According to r2SCAN with HSE06 band edges, an iridium antisite on the vanadium site (Ir_V) in monoclinic IrV3O9 in C2/c (4e (0, 0.47, 0.25), under optimal growth conditions for forming this defect) (remark: further charges may be stable) has a formation energy with Fermi level in mid gap of 2.80 eV.
At the r2SCAN+rVV10 with HSE06 band edges level, Sm on Ba's site in rock-salt BaTe in Fm-3m (in the growth that favours it most) shows a formation energy with Fermi level in mid gap of -0.53 eV.
According to r2SCAN+rVV10 with HSE06 band edges, a substitutional nitrogen impurity at the sulfur site (NS) in emplectite BiCuS2 (4c site (0.38, 0.25, 0.68), most favorable growth conditions for this defect) (remark: further charges may be stable) has a formation energy with Fermi level in mid gap of 2.49 eV.
At the r2SCAN+rVV10 with HSE06 band edges level, a substitutional praseodymium impurity at the mercury site (PrHg) in beta-mercury(II) sulfide (under the most favorable growth conditions for the defect) shows a formation energy with Fermi level in mid gap of 0.61 eV.